Formula & Symmetry & System & Method & Result \\
\hline
tetragonal N5 Ti8 & P-4m2, #115 & - & PBEsol+DMFT at 600 K & magnetic-ion character at the poorer band edge in DMFT, set to 0 if gapless or if a wide band determines the gap 0.00 % \\
tetragonal Hf2 N3 Ti1 & I4/mmm, #139 & - & r2SCAN+DMFT at 600 K & magnetic-ion character at the poorer band edge in DMFT, set to 0 if gapless or if a wide band determines the gap 0.00 % \\
rhombohedral Fe3 Rh1 Si4 & R3, #146 & double counting: fixed, bands: r2scan, kelvin: 600 & r2SCAN+DMFT at 600 K with a fixed double counting & magnetic-ion character at the poorer band edge in DMFT, set to 0 if gapless or if a wide band determines the gap 0.00 % \\
rhombohedral Mn7 Nb3 V2 & R3m, #160 & u: 5.0, double counting: fixed, bands: r2scan, kelvin: 600 & r2SCAN+DMFT at 600 K with U = 5 eV and a fixed double counting & magnetic-ion character at the poorer band edge in DMFT, set to 0 if gapless or if a wide band determines the gap 0.00 % \\
rhombohedral Al1 Co8 Si4 & R-3m, #166 & double counting: fixed, bands: pbesol, kelvin: 600 & PBEsol+DMFT at 600 K with a fixed double counting & magnetic-ion character at the poorer band edge in DMFT, set to 0 if gapless or if a wide band determines the gap 0.00 % \\
cubic Mn1 Ti1 W2 & F-43m, #216 & j: 0.9, double counting: fixed, bands: r2scan, kelvin: 600 & r2SCAN+DMFT at 600 K with J = 0.9 eV and a fixed double counting & magnetic-ion character at the poorer band edge in DMFT, set to 0 if gapless or if a wide band determines the gap 0.00 % \\
Ti2MnNiGe2 & Pmn21 & double counting: fixed, bands: pbesol, kelvin: 600 & PBEsol+DMFT at 600 K with a fixed double counting & magnetic-ion character at the poorer band edge in DMFT, set to 0 if gapless or if a wide band determines the gap 0.00 % \\
orthorhombic Ba1 Mn2 O4 & Pbcn, #60 & double counting: following, bands: pbesol, kelvin: 600 & PBEsol+DMFT at 600 K & magnetic-ion character at the poorer band edge in DMFT, set to 0 if gapless or if a wide band determines the gap 61 % \\
cubic Al1 Pt6 Ti1 & Fm-3m, #225 & double counting: fixed, bands: pbesol, kelvin: 600 & PBEsol+DMFT at 600 K with a fixed double counting & magnetic-ion character at the poorer band edge in DMFT, set to 0 if gapless or if a wide band determines the gap 0.00 % \\
Nb4O5 & Cmmm & double counting: following, bands: pbesol, kelvin: 600 & PBEsol+DMFT at 600 K & magnetic-ion character at the poorer band edge in DMFT, set to 0 if gapless or if a wide band determines the gap 0.00 % \\
ThMn3Au2 & P6/mmm & double counting: fixed, kelvin: 600 & r2SCAN+DMFT at 600 K with a fixed double counting & magnetic-ion character at the poorer band edge in DMFT, set to 0 if gapless or if a wide band determines the gap 0.00 % \\
CrV2O7 & I-4m2 & double counting: following, bands: r2scan, kelvin: 600 & r2SCAN+DMFT at 600 K & magnetic-ion character at the poorer band edge in DMFT, set to 0 if gapless or if a wide band determines the gap 0.00 % \\
cubic B1 Ni3 Sc1 & Pm-3m, #221 & double counting: fixed, bands: r2scan, kelvin: 600 & r2SCAN+DMFT at 600 K with a fixed double counting & magnetic-ion character at the poorer band edge in DMFT, set to 0 if gapless or if a wide band determines the gap 0.00 % \\
HfMnP & Pnma & j: 0.9, double counting: fixed, bands: pbesol, kelvin: 600 & PBEsol+DMFT at 600 K with J = 0.9 eV and a fixed double counting & magnetic-ion character at the poorer band edge in DMFT, set to 0 if gapless or if a wide band determines the gap 0.00 % \\
rhombohedral Fe1 Mn3 Si4 & R3, #146 & - & PBEsol+DMFT at 600 K with a fixed double counting & magnetic-ion character at the poorer band edge in DMFT, set to 0 if gapless or if a wide band determines the gap 0.00 %; mean persistent Mn moment (DMFT) 0.74 μ_B \\
tetragonal Ba2 Mo1 O6 Tc1 & I4/mmm, #139 & double counting: following, bands: r2scan, kelvin: 600 & r2SCAN+DMFT at 600 K & magnetic-ion character at the poorer band edge in DMFT, set to 0 if gapless or if a wide band determines the gap 0.00 % \\
orthorhombic Co1 Tc1 Th1 & Imma, #74 & double counting: fixed, kelvin: 600 & PBEsol+DMFT at 600 K with a fixed double counting & magnetic-ion character at the poorer band edge in DMFT, set to 0 if gapless or if a wide band determines the gap 0.00 % \\
tetragonal Fe1 Mo1 Nb1 Ru3 Sn1 Zn1 & P4/nmm, #129 & double counting: fixed, bands: pbesol, kelvin: 600 & PBEsol+DMFT at 600 K with a fixed double counting & magnetic-ion character at the poorer band edge in DMFT, set to 0 if gapless or if a wide band determines the gap 0.00 % \\
CrAlSi2 & Cmcm & double counting: fixed, bands: pbesol, kelvin: 600 & PBEsol+DMFT at 600 K with a fixed double counting & magnetic-ion character at the poorer band edge in DMFT, set to 0 if gapless or if a wide band determines the gap 0.00 % \\
monoclinic C6 Nb5 Zr1 & C2/m, #12 & - & r2SCAN+DMFT at 600 K with a fixed double counting & magnetic-ion character at the poorer band edge in DMFT, set to 0 if gapless or if a wide band determines the gap 0.00 % \\
cubic N4 Ti1 W3 & Pm-3m, #221 & - & PBEsol+DMFT at 600 K & magnetic-ion character at the poorer band edge in DMFT, set to 0 if gapless or if a wide band determines the gap 0.00 % \\
Ti5VCrBi & Pmm2 & double counting: fixed, bands: pbesol, kelvin: 600 & PBEsol+DMFT at 600 K with a fixed double counting & magnetic-ion character at the poorer band edge in DMFT, set to 0 if gapless or if a wide band determines the gap 0.00 % \\
orthorhombic O6 Re2 Ru1 & Pbcn, #60 & double counting: following, bands: r2scan, kelvin: 600 & r2SCAN+DMFT at 600 K & magnetic-ion character at the poorer band edge in DMFT, set to 0 if gapless or if a wide band determines the gap 0.00 % \\
trigonal Co3 Fe2 Ga1 & P-3m1, #164 & - & r2SCAN+DMFT at 600 K with a fixed double counting & magnetic-ion character at the poorer band edge in DMFT, set to 0 if gapless or if a wide band determines the gap 0.00 %; mean persistent Fe moment (DMFT) 2.51 μ_B \\
cubic Mn1 N1 & F-43m, #216 & double counting: fixed, bands: pbesol, kelvin: 600 & PBEsol+DMFT at 600 K with a fixed double counting & magnetic-ion character at the poorer band edge in DMFT, set to 0 if gapless or if a wide band determines the gap 0.00 %; mean persistent Mn moment (DMFT) 2.56 μ_B \\
cubic Ni1 V3 & Pm-3n, #223 & - & PBEsol+DMFT at 600 K with a fixed double counting & magnetic-ion character at the poorer band edge in DMFT, set to 0 if gapless or if a wide band determines the gap 0.00 % \\
cubic Cr1 Cs1 N2 & Fd-3m, #227 & - & PBEsol+DMFT at 600 K & magnetic-ion character at the poorer band edge in DMFT, set to 0 if gapless or if a wide band determines the gap 0.00 % \\
calcite-type VBO3 & R-3c, #167 & j: 0.2, double counting: following, bands: pbesol, kelvin: 600 & PBEsol+DMFT at 600 K with J = 0.2 eV & magnetic-ion character at the poorer band edge in DMFT, set to 0 if gapless or if a wide band determines the gap 91 % \\
tetragonal Ba1 O4 Ru1 & I41/a, #88 & double counting: following, bands: pbesol, kelvin: 600 & PBEsol+DMFT at 600 K & magnetic-ion character at the poorer band edge in DMFT, set to 0 if gapless or if a wide band determines the gap 45 % \\
ScTi2N2 & Immm & - & r2SCAN+DMFT at 600 K & magnetic-ion character at the poorer band edge in DMFT, set to 0 if gapless or if a wide band determines the gap 0.00 % \\
tetragonal Fe8 Nb1 Sc1 Zr2 & P-4m2, #115 & double counting: fixed, bands: r2scan, kelvin: 600 & r2SCAN+DMFT at 600 K with a fixed double counting & magnetic-ion character at the poorer band edge in DMFT, set to 0 if gapless or if a wide band determines the gap 0.00 % \\
hexagonal Al6 Fe1 Si2 & P-62m, #189 & - & r2SCAN+DMFT at 600 K with a fixed double counting & magnetic-ion character at the poorer band edge in DMFT, set to 0 if gapless or if a wide band determines the gap 0.00 %; mean persistent Fe moment (DMFT) 0.24 μ_B \\